First-principles data

Compound, Space group, System, Theory, Remark, Activation barrier E_a for H2(ads) dissociation calculated with the r2SCAN functional [eV], Energy of the H2 dissociation transition state with the r2SCAN functional [eV]
La3Ir3O11, Pn-3, (110) surface, r2SCAN, "on the O side of (110), next to Ir", 0.62, -0.18
MnP-type nickel monosilicide(111) surface, Pnma, -, r2SCAN, "on (111), next to Ni", 0.16, -0.50